Calculated properties

## hexagonal TaSiC2 (space group P-6m2)
DFT-PBE results
volume of the conventional unit cell: 48.10 Å³
number of atoms in the cell: 4

## trigonal Mg2SrH6 (space group P-31m)
DFT-PBEsol results
volume of the conventional unit cell (Z = 1): 115.2 Å³
volume per atom: 12.80 Å³

## hexagonal CuTi3N2 (space group P6_3/mmc)
DFT-PBEsol results
volume of the conventional unit cell (12 atoms): 134.8 Å³
volume per atom: 11.24 Å³

## tetragonal LiNaCl2 (space group P4/mmm)
DFT (r2SCAN) results
volume of the conventional unit cell (4 atoms): 78.21 Å³

## rhombohedral MnTi3Nb2 (space group R-3m)
DFT (r2SCAN) results
volume of the conventional unit cell (hexagonal axes): 291.1 Å³
number of atoms in the cell: 18

## monoclinic Cu2AuFrS2 (space group C2/m)
DFT (r2SCAN) results
volume of the conventional unit cell (12 atoms): 349.8 Å³

## orthorhombic RuZnAg2O4 (space group Pmma)
DFT (r2SCAN) results
volume of the conventional unit cell (16 atoms): 204.2 Å³

## monoclinic Sn3STe2 (space group Cm)
DFT (r2SCAN) results
volume of the conventional unit cell (12 atoms): 366.0 Å³

## cubic Pt3Al (space group Pm-3m)
vdW-DF-cx results
volume of the conventional unit cell (4 atoms): 58.62 Å³

## cubic ScY3O6 (space group Ia-3)
DFT (r2SCAN) results
volume of the conventional unit cell (80 atoms): 1131 Å³

## Ca3Ni6PdPt2 (space group R-3m)
DFT (r2SCAN) results
volume of the conventional unit cell (hexagonal axes, Z = 3): 564.5 Å³
volume per atom: 15.68 Å³

## triclinic GaIn5N2P2As2 (space group P1)
hybrid DFT (HSE06) results
volume of the conventional unit cell: 259.2 Å³
number of atoms in the cell: 12
volume per atom: 21.60 Å³

## tetragonal AlCuPt2 (space group P4/mmm)
PET-OMAD-S (machine-learned potential) results
volume of the conventional unit cell: 54.38 Å³
number of atoms in the cell: 4

## orthorhombic Cu2V (space group Immm)
DFT (r2SCAN) results
volume of the conventional unit cell: 71.83 Å³
number of formula units Z: 2
volume per atom: 11.97 Å³

## tetragonal AlNi2Mo (space group P4/mmm)
WC results
volume of the conventional unit cell (Z = 1): 49.08 Å³

## triclinic TiHfO4 (space group P-1)
DFT (r2SCAN) results
volume of the conventional unit cell (12 atoms): 130.2 Å³

## triclinic MoNbBr6Cl4 (space group P1)
r2SCAN+U+rVV10 results
volume of the conventional unit cell (12 atoms): 341.9 Å³

## L12 Pt3Zr (space group Pm-3m)
DFT-PBEsol results
volume of the conventional unit cell: 63.86 Å³
number of atoms in the cell: 4

## LaNi3B2 (space group P6/mmm)
DFT (r2SCAN) results
volume of the conventional unit cell (6 atoms): 70.38 Å³
volume per atom: 11.73 Å³

## trigonal Cd2MgGeO4 (space group P3m1)
DFT-PBE results
volume of the conventional unit cell (Z = 1): 121.5 Å³

## TaSn2S3Te3 (space group Cm)
r2SCAN+D3(BJ) results
volume of the conventional unit cell: 499.4 Å³
number of formula units Z: 2

## WZ AlAs
PET-OMat-S+D3(BJ) (machine-learned potential) results
volume of the conventional unit cell: 91.02 Å³
number of atoms in the cell: 4
volume per atom: 22.76 Å³

## trigonal Zr2N (space group P-3m1)
hybrid DFT (HSE06) results
volume of the conventional unit cell (3 atoms): 48.86 Å³

## monoclinic CuC2N2H10Cl4 (space group P2_1/c)
r2SCAN+rVV10 results
volume of the conventional unit cell (Z = 2): 413.4 Å³
volume per atom: 10.88 Å³